{"compound": "C12H11NO3", "space_group": "No. 2", "method": "r2SCAN+rVV10", "electric field gradient V_zz at N [×10²¹ V/m²]": -7.25, "EFG asymmetry parameter η at the N site": 0.39, "magnitude of e²qQ/h at the N site [MHz]": 3.58, "highest NQR transition frequency for N [MHz]": 3.04}
{"compound": "YIn2Sn", "space_group": "No. 123", "method": "r2SCAN meta-GGA", "electric field gradient V_zz at Sn [×10²¹ V/m²]": 21.3, "EFG asymmetry parameter η at the Sn site": 0.00}
{"compound": "SrCuGaAl", "space_group": "R3m", "method": "r2SCAN meta-GGA", "electric field gradient V_zz at Sr [×10²¹ V/m²]": -3.55, "EFG asymmetry parameter η at the Sr site": 0.00, "magnitude of e²qQ/h at the Sr site [MHz]": 26.1, "highest NQR transition frequency for Sr [MHz]": 4.36, "electric field gradient V_zz at Cu [×10²¹ V/m²]": 2.09, "EFG asymmetry parameter η at the Cu site": 0.00}
{"compound": "CaPa2S6", "space_group": "P-31m", "method": "r2SCAN+rVV10", "electric field gradient V_zz at Ca [×10²¹ V/m²]": 0.55, "EFG asymmetry parameter η at the Ca site": 0.00, "magnitude of e²qQ/h at the Ca site [MHz]": 0.543, "highest NQR transition frequency for Ca [MHz]": 0.116, "electric field gradient V_zz at Pa [×10²¹ V/m²]": 15.1, "EFG asymmetry parameter η at the Pa site": 0.00}
{"compound": "Mg2Pd5GeSi2", "space_group": "No. 127", "method": "r2SCAN meta-GGA", "electric field gradient V_zz at Mg [×10²¹ V/m²]": 1.11, "EFG asymmetry parameter η at the Mg site": 0.76, "magnitude of e²qQ/h at the Mg site [MHz]": 5.33, "highest NQR transition frequency for Mg [MHz]": 1.47, "electric field gradient V_zz at Ge [×10²¹ V/m²]": 1.13, "EFG asymmetry parameter η at the Ge site": 0.00}
{"compound": "Mg12Pd5Ga2", "space_group": "No. 12", "method": "r2SCAN meta-GGA", "electric field gradient V_zz at Ga [×10²¹ V/m²]": -4.76, "EFG asymmetry parameter η at the Ga site": 0.22, "magnitude of e²qQ/h at the Ga site [MHz]": 19.7, "highest NQR transition frequency for Ga [MHz]": 9.92}
{"compound": "La2Pd2Sn", "space_group": "No. 71", "method": "r2SCAN meta-GGA", "electric field gradient V_zz at La [×10²¹ V/m²]": -6.56, "EFG asymmetry parameter η at the La site": 0.82, "magnitude of e²qQ/h at the La site [MHz]": 32.7, "highest NQR transition frequency for La [MHz]": 6.50, "electric field gradient V_zz at Pd [×10²¹ V/m²]": 18.6, "EFG asymmetry parameter η at the Pd site": 0.09}
{"compound": "Sr6ScGa(BO3)6", "space_group": "No. 148", "method": "r2SCAN meta-GGA", "electric field gradient V_zz at Sr [×10²¹ V/m²]": -5.30, "EFG asymmetry parameter η at the Sr site": 0.43, "magnitude of e²qQ/h at the Sr site [MHz]": 39.1, "highest NQR transition frequency for Sr [MHz]": 6.41, "electric field gradient V_zz at Sc [×10²¹ V/m²]": -1.50, "EFG asymmetry parameter η at the Sc site": 0.00}
{"compound": "C18H18CoN4O6", "space_group": "No. 2", "method": "r2SCAN+rVV10", "electric field gradient V_zz at Co [×10²¹ V/m²]": -13.9, "EFG asymmetry parameter η at the Co site": 0.71, "magnitude of e²qQ/h at the Co site [MHz]": 142, "highest NQR transition frequency for Co [MHz]": 28.7}
{"compound": "MgInAlF6", "space_group": "P312", "method": "r2SCAN meta-GGA", "electric field gradient V_zz at Mg [×10²¹ V/m²]": 0.77, "EFG asymmetry parameter η at the Mg site": 0.00, "magnitude of e²qQ/h at the Mg site [MHz]": 3.72, "highest NQR transition frequency for Mg [MHz]": 1.12, "electric field gradient V_zz at In [×10²¹ V/m²]": -3.16, "EFG asymmetry parameter η at the In site": 0.00}
{"compound": "C3H2KN5O5", "space_group": "No. 14", "method": "r2SCAN+rVV10", "electric field gradient V_zz at K [×10²¹ V/m²]": 1.54, "EFG asymmetry parameter η at the K site": 0.27, "magnitude of e²qQ/h at the K site [MHz]": 2.25, "highest NQR transition frequency for K [MHz]": 1.14}
{"compound": "Y2Au4ZnAl3", "space_group": "P-4m2", "method": "r2SCAN meta-GGA", "electric field gradient V_zz at Y [×10²¹ V/m²]": 3.34, "EFG asymmetry parameter η at the Y site": 0.04, "electric field gradient V_zz at Zn [×10²¹ V/m²]": -0.06, "EFG asymmetry parameter η at the Zn site": 0.00, "magnitude of e²qQ/h at the Zn site [MHz]": 0.178, "highest NQR transition frequency for Zn [MHz]": 0.053}
{"compound": "Rh3Ga2Al2", "space_group": "No. 166", "method": "r2SCAN meta-GGA", "electric field gradient V_zz at Ga [×10²¹ V/m²]": -6.54, "EFG asymmetry parameter η at the Ga site": 0.00, "magnitude of e²qQ/h at the Ga site [MHz]": 27.1, "highest NQR transition frequency for Ga [MHz]": 13.5, "electric field gradient V_zz at Al [×10²¹ V/m²]": 2.02, "EFG asymmetry parameter η at the Al site": 0.00}
{"compound": "C12H17NS", "space_group": "No. 4", "method": "r2SCAN+rVV10", "electric field gradient V_zz at N [×10²¹ V/m²]": -9.88, "EFG asymmetry parameter η at the N site": 0.20, "magnitude of e²qQ/h at the N site [MHz]": 4.88, "highest NQR transition frequency for N [MHz]": 3.91, "electric field gradient V_zz at S [×10²¹ V/m²]": -24.9, "EFG asymmetry parameter η at the S site": 0.65}
{"compound": "CaGa", "space_group": "No. 139", "method": "r2SCAN meta-GGA", "electric field gradient V_zz at Ga [×10²¹ V/m²]": -0.89, "EFG asymmetry parameter η at the Ga site": 0.54, "magnitude of e²qQ/h at the Ga site [MHz]": 3.69, "highest NQR transition frequency for Ga [MHz]": 1.93}
{"compound": "KScGeTe3", "space_group": "No. 11", "method": "r2SCAN+rVV10", "electric field gradient V_zz at K [×10²¹ V/m²]": -0.85, "EFG asymmetry parameter η at the K site": 0.60, "magnitude of e²qQ/h at the K site [MHz]": 1.24, "highest NQR transition frequency for K [MHz]": 0.658, "electric field gradient V_zz at Sc [×10²¹ V/m²]": -0.75, "EFG asymmetry parameter η at the Sc site": 0.58}
{"compound": "C18H24O2", "space_group": "No. 2", "method": "r2SCAN+rVV10", "electric field gradient V_zz at O [×10²¹ V/m²]": 16.8, "EFG asymmetry parameter η at the O site": 0.65, "magnitude of e²qQ/h at the O site [MHz]": 10.4, "highest NQR transition frequency for O [MHz]": 2.91}
{"compound": "Rb2BaNp2S7", "space_group": "I4/mmm", "method": "r2SCAN+rVV10", "electric field gradient V_zz at Rb [×10²¹ V/m²]": -0.55, "EFG asymmetry parameter η at the Rb site": 0.21, "magnitude of e²qQ/h at the Rb site [MHz]": 1.78, "highest NQR transition frequency for Rb [MHz]": 0.894, "electric field gradient V_zz at Ba [×10²¹ V/m²]": -1.49, "EFG asymmetry parameter η at the Ba site": 0.29}
{"compound": "Ti2Nb4Ge5", "space_group": "No. 72", "method": "r2SCAN meta-GGA", "electric field gradient V_zz at Ti [×10²¹ V/m²]": -3.41, "EFG asymmetry parameter η at the Ti site": 0.91, "magnitude of e²qQ/h at the Ti site [MHz]": 20.3, "highest NQR transition frequency for Ti [MHz]": 3.97}
{"compound": "CaLaMgTaO6", "space_group": "No. 7", "method": "r2SCAN meta-GGA", "electric field gradient V_zz at Ta [×10²¹ V/m²]": 3.64, "EFG asymmetry parameter η at the Ta site": 0.96, "magnitude of e²qQ/h at the Ta site [MHz]": 279, "highest NQR transition frequency for Ta [MHz]": 53.9}
{"compound": "K2SnO2", "space_group": "No. 19", "method": "r2SCAN meta-GGA", "electric field gradient V_zz at Sn [×10²¹ V/m²]": -24.0, "EFG asymmetry parameter η at the Sn site": 0.43}
{"compound": "Ce4Sb3", "space_group": "No. 220", "method": "r2SCAN+rVV10", "electric field gradient V_zz at Sb [×10²¹ V/m²]": 6.19, "EFG asymmetry parameter η at the Sb site": 0.00, "magnitude of e²qQ/h at the Sb site [MHz]": 81.3, "highest NQR transition frequency for Sb [MHz]": 24.4}
{"compound": "CaC2O2N2", "space_group": "R3c", "method": "r2SCAN meta-GGA", "electric field gradient V_zz at Ca [×10²¹ V/m²]": -3.43, "EFG asymmetry parameter η at the Ca site": 0.19, "magnitude of e²qQ/h at the Ca site [MHz]": 3.38, "highest NQR transition frequency for Ca [MHz]": 0.722}
{"compound": "Y6AlTe2", "space_group": "P-62m", "method": "r2SCAN+rVV10", "electric field gradient V_zz at Al [×10²¹ V/m²]": -2.48, "EFG asymmetry parameter η at the Al site": 0.00, "magnitude of e²qQ/h at the Al site [MHz]": 8.80, "highest NQR transition frequency for Al [MHz]": 2.64, "electric field gradient V_zz at Te [×10²¹ V/m²]": -3.08, "EFG asymmetry parameter η at the Te site": 0.00}
{"compound": "NaCuPS4", "space_group": "No. 140", "method": "r2SCAN meta-GGA", "electric field gradient V_zz at Na [×10²¹ V/m²]": 0.36, "EFG asymmetry parameter η at the Na site": 0.00, "magnitude of e²qQ/h at the Na site [MHz]": 0.910, "highest NQR transition frequency for Na [MHz]": 0.455, "electric field gradient V_zz at Cu [×10²¹ V/m²]": -1.77, "EFG asymmetry parameter η at the Cu site": 0.41}
{"compound": "Ba2Sn4Bi5", "space_group": "C2/m", "method": "r2SCAN+rVV10", "electric field gradient V_zz at Ba [×10²¹ V/m²]": 6.56, "EFG asymmetry parameter η at the Ba site": 0.31, "magnitude of e²qQ/h at the Ba site [MHz]": 37.4, "highest NQR transition frequency for Ba [MHz]": 19.0}
{"compound": "HgCrPoO6", "space_group": "No. 15", "method": "r2SCAN meta-GGA", "electric field gradient V_zz at Cr [×10²¹ V/m²]": -1.24, "magnitude of e²qQ/h at the Cr site [MHz]": 4.51, "highest NQR transition frequency for Cr [MHz]": 2.26, "electric field gradient V_zz at Po [×10²¹ V/m²]": 30.2}
{"compound": "Sc3VRu4", "space_group": "P4/mmm", "method": "r2SCAN meta-GGA", "electric field gradient V_zz at V [×10²¹ V/m²]": -0.42, "EFG asymmetry parameter η at the V site": 0.00, "magnitude of e²qQ/h at the V site [MHz]": 0.533, "highest NQR transition frequency for V [MHz]": 0.114}
{"compound": "scandium(III) oxide", "space_group": "No. 148", "method": "r2SCAN meta-GGA", "electric field gradient V_zz at O [×10²¹ V/m²]": -1.14, "EFG asymmetry parameter η at the O site": 0.60, "magnitude of e²qQ/h at the O site [MHz]": 0.708, "highest NQR transition frequency for O [MHz]": 0.200}
{"compound": "Y4GaSnN", "space_group": "No. 63", "method": "r2SCAN meta-GGA", "electric field gradient V_zz at Ga [×10²¹ V/m²]": -2.75, "EFG asymmetry parameter η at the Ga site": 0.07, "magnitude of e²qQ/h at the Ga site [MHz]": 11.4, "highest NQR transition frequency for Ga [MHz]": 5.68, "electric field gradient V_zz at Sn [×10²¹ V/m²]": -6.37, "EFG asymmetry parameter η at the Sn site": 0.01}
{"compound": "Ca5Ga", "space_group": "No. 123", "method": "r2SCAN meta-GGA", "electric field gradient V_zz at Ga [×10²¹ V/m²]": -2.51, "EFG asymmetry parameter η at the Ga site": 0.00, "magnitude of e²qQ/h at the Ga site [MHz]": 10.4, "highest NQR transition frequency for Ga [MHz]": 5.18}
{"compound": "Y3Cu7Al2", "space_group": "R-3m", "method": "r2SCAN meta-GGA", "electric field gradient V_zz at Al [×10²¹ V/m²]": -1.40, "EFG asymmetry parameter η at the Al site": 0.00, "magnitude of e²qQ/h at the Al site [MHz]": 4.95, "highest NQR transition frequency for Al [MHz]": 1.48}